First-principles data

[r2SCAN] Hf3Ga2Sb [Pbcm, #57]: energy of formation = -0.62 eV per atom
[PBEsol] LiK2BiF6 [R-3, #148]: lowest optical phonon at the zone centre (negative if imaginary) = -25.74 cm⁻¹, mean electronic relative permittivity = 2.421, long-wavelength refractive index (mean over directions) = 1.556, birefringence (extraordinary less ordinary index) = -0.019